According to SevenNet-0 (machine-learned potential), K₂CaSiO₄ [I4̄2m] has a volume of the conventional unit cell (16 atoms) of 266.7 Å³. According to MS2, WZr₂TiN₄ [Pmm2] has a volume of the conventional unit cell of 86.12 Å³ and a number of formula units Z of 1. At the DFT-r2SCAN level, Na2LiRhCl6 [R3] shows a volume of the conventional unit cell (hexagonal axes, 30 atoms) of 709.0 Å³ and a volume per atom of 23.63 Å³. At the DFT-r2SCAN level, WRuCu₂ [Ama2] shows a volume of the conventional unit cell of 210.6 Å³ and a number of formula units Z of 4. At the MACE-MPA-0 (machine-learned potential) level, Ta₃NbRu₂ [Amm2] shows a volume of the conventional unit cell of 199.5 Å³ and a number of formula units Z of 2. At the PET-MAD-S 1.6 (machine-learned potential) level, L12 AuAg₃ shows a volume of the conventional unit cell of 70.32 Å³, a number of atoms in the cell of 4 and a volume per atom of 17.58 Å³. At the DFT-HSE06 level, RbCd4P2Bi [R-3m] shows a volume of the conventional unit cell (hexagonal axes) of 681.9 Å³, a number of formula units Z of 3 and a volume per atom of 28.41 Å³. At the DFT-r2SCAN level, Mg₂ZnO₃ [P6̄m2] shows a volume of the conventional unit cell (12 atoms) of 133.0 Å³. At the DFT-PBEsol level, LiCaCuAl [F4̄3m] shows a volume of the conventional unit cell (Z = 4) of 284.4 Å³. According to r2SCAN+rVV10, BaAgBiTe₃ [P2₁/m] has a volume of the conventional unit cell (12 atoms) of 409.7 Å³ and a volume per atom of 34.14 Å³. According to DFT-r2SCAN, Na5Sn2 [R-3m] has a volume of the conventional unit cell (hexagonal axes) of 564.1 Å³, a number of formula units Z of 3 and a volume per atom of 26.86 Å³. According to PET-OMAD-S (machine-learned potential), CsS [P6̄2m] has a volume of the conventional unit cell of 454.3 Å³ and a number of atoms in the cell of 12. According to rVV10, Ge₂STe [Pmc2₁] has a volume of the conventional unit cell of 211.9 Å³, a number of formula units Z of 2 and a volume per atom of 26.49 Å³. According to MACE-MPA-0 (machine-learned potential), Hg₅STe₄ [R3m] has a volume of the conventional unit cell (hexagonal axes, 30 atoms) of 1053 Å³. According to DFT-r2SCAN, Sr2Pb3O8 [C2/m] has a volume of the conventional unit cell of 426.7 Å³, a number of formula units Z of 2 and a volume per atom of 16.41 Å³. At the DFT-PBEsol level, rocksalt GaN shows a volume of the conventional unit cell of 75.30 Å³ and a number of atoms in the cell of 8.